DFT results

NbPd6Cu5 (Cmmm) by r2SCAN meta-GGA -> CIELAB lightness L* 85, a* value -2, b* value 2, chroma (C*ab) 3
MgIn2 (C2/m) by r2SCAN meta-GGA -> unscreened plasma energy of the conduction electrons 8.37 eV, lowest principal unscreened plasma frequency 7.50 eV, ħω of the lowest plasmon 11.25 eV, plasmonic quality factor −ε1/ε2 at 633 nm 2.7, total solar absorptance of an opaque surface 10 %, luminous transmittance of a 10 nm thick film 16 %
CaNi2B (P6_222) by r2SCAN meta-GGA -> product of resistivity and electron mean free path along the least favourable axis 24.0 ×10⁻¹⁶ Ω m²
CuAl(SO4)2Cl·14H2O (P-1) by r2SCAN+U+rVV10 -> net magnetization 0.02 μB per atom
Rb2Hg3Te4 (Pbcn) by r2SCAN+rVV10 shifted to the HSE06 gap -> calculated offset of the absorption onset above the band gap 0.09 eV, photon energy at which the direct absorption coefficient reaches 10 μm⁻¹ 2.32 eV, 589 nm absorption coefficient due to k-conserving transitions 2.4 per μm, ideal solar cell efficiency η (thickness L = 0.5 μm, direct absorption) 22.7 %
iron indium selenide (FeIn2Se4) (I-42m), at 300 kelvin by r2SCAN+rVV10 -> cutoff frequency for 50% of the phonon heat transport in 100 nm grains 42 cm^-1, cutoff frequency for 90% of the phonon heat transport in 100 nm grains 72 cm^-1
CoAl3 (Pnma) by r2SCAN meta-GGA -> frequency-pressure slope of the highest phonon mode 5.1 cm-1/GPa, Grueneisen coefficient of the highest-lying vibrational mode 1.47, γ_min for phonon modes with ω ≥ 50 cm-1 -1.6, bulk modulus 127 GPa
NaInNpCl6 (P-31c) by r2SCAN+U -> average atomic basin volume of sodium from Bader analysis 9.4 Å^3, average atomic basin volume of indium from Bader analysis 32.4 Å^3, average atomic basin volume of neptunium from Bader analysis 18.5 Å^3, average atomic basin volume of chlorine from Bader analysis 36.3 Å^3
ordered W0.75Mo0.25SeS (P3m1), at 300 kelvin by r2SCAN+rVV10 -> cubic anharmonic force as a percentage of the harmonic force at classical thermal displacements 12, percent 4-phonon contribution to τ⁻¹ of heat-carrying phonons 3, percent of lattice heat conduction due to interband phonon tunneling 0.00
P42/mnm MgF2(110) on I41/amd HfSiO4(100) by r2SCAN+rVV10 with HSE06 band edges -> hole barrier from MgF2 into HfSiO4 -1.54 eV, electron barrier from HfSiO4 into MgF2 0.799 eV
TiMnCo2Pt2Al2 (P-4m2) by r2SCAN meta-GGA -> imaginary part of the dielectric constant due to interband transitions at 0.5 eV 25, imaginary part of the dielectric constant due to interband transitions at 0.75 eV 12, imaginary part of the dielectric constant due to interband transitions at 1 eV 7.1, imaginary part of the dielectric constant due to interband transitions at 1.25 eV 9.3, imaginary part of the dielectric constant due to interband transitions at 1.5 eV 14, imaginary part of the dielectric constant due to interband transitions at 2 eV 21
Na2CaMnF6 (R3) by HSE06 hybrid DFT -> calculated band gap 5.22 eV
Ca11Zn4In9 (Cmmm) by r2SCAN meta-GGA -> mean Bader charge on calcium atoms 1.30 e, mean Bader charge on zinc atoms -1.00 e, mean Bader charge on indium atoms -1.15 e
ordered Ga0.8Al0.2Sb (R3m), neodymium at the gallium position, lattice site 3a (0 0 0.2), growth environment most favourable for its incorporation by r2SCAN+rVV10 with HSE06 band edges -> formation energy (EF = Eg/2) 2.44 eV
MgFe2O3 (Immm) by r2SCAN meta-GGA -> ΔHf -1.85 eV per atom
In0.125Al0.875P/GaP heterojunction, strained to Al0.9375Ga0.0625P (001) by HSE06 + spin-orbit coupling -> electron barrier from In0.125Al0.875P into GaP 0.467 eV, hole barrier from In0.125Al0.875P into GaP -0.454 eV, calculated energy gap of In0.125Al0.875P 2.139 eV, calculated energy gap of GaP 2.152 eV
Sc6PSe3S2 (C2/m) by r2SCAN meta-GGA -> elastic constant C44 72.3 GPa, elastic constant C55 72.6 GPa, elastic constant C66 55.2 GPa, elastic constant C15 -22.8 GPa, elastic constant C25 22.6 GPa, elastic constant C35 -0.1 GPa
NbCoNiRh (Pmmm) by r2SCAN meta-GGA -> imaginary part of the dielectric constant due to interband transitions at 3 eV 31, imaginary part of the dielectric constant due to interband transitions at 5 eV 8.5
MgZr4In (Cmmm) by r2SCAN meta-GGA -> K0 81 GPa
Mg4TiNb3N8 (R-3m) by r2SCAN meta-GGA -> reflectance at a wavelength of 450 nm 34 %, reflectance at a wavelength of 550 nm 25 %, reflectance at a wavelength of 633 nm 15 %, reflectance at a wavelength of 650 nm 13 %
Ga2S2Te (I41md), +0.5% uniaxial strain along [100] by DFT (PBEsol) (remark: doubtful) -> electron effective mass m* 0.38 m_0
CoRh3Zn2 (P4/mmm) by r2SCAN meta-GGA -> partial DOS of Co 3d states at EF per eV and Co atom 0.49, partial DOS of Rh 4d states at EF per eV and Rh atom 0.60, partial DOS of Zn 3d states at EF per eV and Zn atom 0.017
CuAu5 (Cmmm) by r2SCAN meta-GGA -> Drude plasma frequency 7.94 eV, rms band velocity at the Fermi level 12.0 ×10⁵ m/s, λ × ρ0 9.79 ×10⁻¹⁶ Ω m², lowest plasma frequency ωp 7.75 eV, max. plasma freq. 8.16 eV, resistivity scaling figure of merit ρλ for the best axis 9.41 ×10⁻¹⁶ Ω m²
Zr12Co6Bi (Im-3) by r2SCAN meta-GGA -> net magnetization 0.00 μB per atom
C28H10F8S4 (P21/c) by HSE06+D3 (remark: doubtful) -> harmonic mean of the directional hole effective masses 2.020 m_0
TiSbO2(CO3) (P2_1/m) by r2SCAN+U+rVV10 -> D_calc 4.19 g/cm³, DOS(EF) 0.037 per eV per atom
ZnAl2SnO6 (R3), R3 order with 23% unlike pairs by DFT (PBEsol) -> atomic volume 9.9 A^3/atom
ordered Pb2SnSe2.5Te0.5 (P3m1), strained +2.4% in shear between [1-100] and [11-20] by DFT (PBEsol) -> calculated band gap 0.00 eV
La3ZnAlSe7 (P6_3) by r2SCAN+rVV10 -> pressure derivative of the band gap -79.2 meV/GPa, calculated volume deformation potential of the band gap aV 4.18 eV, calculated aV (lowest direct gap) 2.40 eV, bulk modulus 52.8 GPa
Sr2LaNbO6 (P21/c) by r2SCAN meta-GGA -> frequency of the strongest IR mode 310 cm^-1, IIR of the strongest band 1445 km/mol, ΣI_IR 12832 km/mol, maximum polar-mode LO frequency ωLO 672 cm^-1
Cu4Ni2Sn3Sb3 (R32), +1% isotropic strain within the (11-20) plane by r2SCAN meta-GGA -> frequency of the lowest Γ-point optical mode (negative values denote imaginary frequencies) 76.48 cm^-1
Ba3Ti2MoO9 (C2/m) by r2SCAN+U -> Mo a-axis RMS displacement at 298 K 0.051 Å, b-axis RMS displacement of Mo at 298 K 0.053 Å, 298 K rms displacement ⟨u_c²⟩^(1/2) of molybdenum atoms 0.051 Å, O a-axis RMS displacement at 298 K 0.078 Å, b-axis RMS displacement of O at 298 K 0.077 Å, 298 K rms displacement ⟨u_c²⟩^(1/2) of oxygen atoms 0.077 Å